Formula	Symmetry	Method	Result
MgZrAl	P-62m, no. 189	DFT (r2SCAN)	hull distance 113 meV/atom; cohesive energy 3.91 eV per atom; density of states at the Fermi level 0.58 per eV per atom; unrenormalized Sommerfeld coefficient γ_0 4.14 mJ/(mol K²); density ρ 3.97 g/cm3
PdCuAuIn	F-43m	DFT (r2SCAN)	hull distance 53 meV/atom; cohesive energy 3.72 eV per atom; density of states at the Fermi level 0.32 per eV per atom; unrenormalized Sommerfeld coefficient γ_0 3.00 mJ/(mol K²); density ρ 12.44 g/cm3; energy of formation including the spin-orbit interaction -0.267 eV per atom
YFe6In6	Immm	DFT (r2SCAN)	hull distance 100 meV/atom; cohesive energy 3.64 eV per atom; density of states at the Fermi level 0.59 per eV per atom; unrenormalized Sommerfeld coefficient γ_0 17.9 mJ/(mol K²); density ρ 8.09 g/cm3
AgZn4Ga3	C2/m, no. 12	DFT (r2SCAN)	hull distance 98 meV/atom; cohesive energy 2.08 eV per atom; density of states at the Fermi level 0.26 per eV per atom; unrenormalized Sommerfeld coefficient γ_0 4.96 mJ/(mol K²); density ρ 7.47 g/cm3
Rb8Au2HgO	P-1, no. 2	DFT (r2SCAN)	hull distance 58 meV/atom; cohesive energy 1.72 eV per atom; density of states at the Fermi level 0.35 per eV per atom; unrenormalized Sommerfeld coefficient γ_0 10.0 mJ/(mol K²); density ρ 3.82 g/cm3; energy of formation including the spin-orbit interaction -0.369 eV per atom
Y11Ir5O28	P1	DFT (r2SCAN)	hull distance 7 meV/atom; cohesive energy 6.43 eV per atom; density of states at the Fermi level 0.12 per eV per atom; unrenormalized Sommerfeld coefficient γ_0 12.8 mJ/(mol K²); density ρ 7.09 g/cm3; energy of formation including the spin-orbit interaction -2.793 eV per atom
HgMnSe2	R-3m, no. 166	r²SCAN+rVV10	hull distance 98 meV/atom; cohesive energy 2.90 eV per atom; density of states at the Fermi level 0.16 per eV per atom; unrenormalized Sommerfeld coefficient γ_0 1.52 mJ/(mol K²); density ρ 7.45 g/cm3; energy of formation including the spin-orbit interaction -0.477 eV per atom
Cs5Au3F	I4/mcm, no. 140	DFT (r2SCAN)	hull distance 26 meV/atom; cohesive energy 2.48 eV per atom; density of states at the Fermi level 0.55 per eV per atom; unrenormalized Sommerfeld coefficient γ_0 11.70 mJ/(mol K²); density ρ 5.70 g/cm3; energy of formation including the spin-orbit interaction -0.831 eV per atom
Ba3Mn2S7	I4/mmm, no. 139	DFT (r2SCAN)	hull distance 80 meV/atom; cohesive energy 4.34 eV per atom; density of states at the Fermi level 0.38 per eV per atom; unrenormalized Sommerfeld coefficient γ_0 10.9 mJ/(mol K²); density ρ 4.36 g/cm3
Ti6Ru7Al16	Fm-3m	DFT (r2SCAN)	hull distance 97 meV/atom; cohesive energy 5.06 eV per atom; density of states at the Fermi level 0.57 per eV per atom; unrenormalized Sommerfeld coefficient γ_0 39.2 mJ/(mol K²); density ρ 5.38 g/cm3
Li4TaO5	I4/m, no. 87	DFT (r2SCAN)	hull distance 110 meV/atom; cohesive energy 5.22 eV per atom; density of states at the Fermi level 0.21 per eV per atom; unrenormalized Sommerfeld coefficient γ_0 4.9 mJ/(mol K²); density ρ 5.31 g/cm3; energy of formation including the spin-orbit interaction -2.376 eV per atom
LaMnFeP2	I-4m2, no. 119	DFT (r2SCAN)	hull distance 88 meV/atom; cohesive energy 4.68 eV per atom; density of states at the Fermi level 0.38 per eV per atom; unrenormalized Sommerfeld coefficient γ_0 4.55 mJ/(mol K²); density ρ 5.93 g/cm3
W3Cr3B4	Amm2, no. 38	DFT (r2SCAN)	hull distance 17 meV/atom; cohesive energy 6.26 eV per atom; density of states at the Fermi level 0.42 per eV per atom; unrenormalized Sommerfeld coefficient γ_0 9.9 mJ/(mol K²); density ρ 12.17 g/cm3; energy of formation including the spin-orbit interaction -0.333 eV per atom
LaNiAl4	Pmma, no. 51	DFT (r2SCAN)	hull distance 79 meV/atom; cohesive energy 4.33 eV per atom; density of states at the Fermi level 0.60 per eV per atom; unrenormalized Sommerfeld coefficient γ_0 8.52 mJ/(mol K²); density ρ 4.61 g/cm3
V3Ru4Zn	Pmmm, no. 47	DFT (r2SCAN)	hull distance 45 meV/atom; cohesive energy 5.41 eV per atom; density of states at the Fermi level 0.61 per eV per atom; unrenormalized Sommerfeld coefficient γ_0 11.60 mJ/(mol K²); density ρ 9.70 g/cm3
Ba3GaAlGe2	Imm2, no. 44	DFT (r2SCAN)	hull distance 0.0 meV/atom; cohesive energy 3.54 eV per atom; density of states at the Fermi level 0.35 per eV per atom; unrenormalized Sommerfeld coefficient γ_0 5.81 mJ/(mol K²); density ρ 4.90 g/cm3